Simulation summary

| crystal | symmetry | functional | electronic density of states at the Fermi level N(E$_{F}$) [per eV per atom] |
|---|---|---|---|
| Sr$_{2}$C$_{2}$At | #15 | r2SCAN+rVV10 | 0.52 |
| Cr$_{4}$Rh$_{3}$Pt | #51 | r2SCAN meta-GGA | 0.87 |
| Sr$_{2}$Pd$_{6}$P$_{3}$ | #189 | r2SCAN meta-GGA | 0.23 |
| La$_{3}$Pd$_{4}$Sn$_{6}$ | #62 | r2SCAN meta-GGA | 0.41 |
| Ti9ZnGa2 | P4/mmm | r2SCAN meta-GGA | 0.88 |
| Rh$_{5}$Ir$_{4}$Cu | #123 | r2SCAN meta-GGA | 1.05 |
| Mg$_{2}$Pt | #62 | r2SCAN meta-GGA | 0.30 |
| SnVSe2 | P-6m2 | r2SCAN meta-GGA | 0.35 |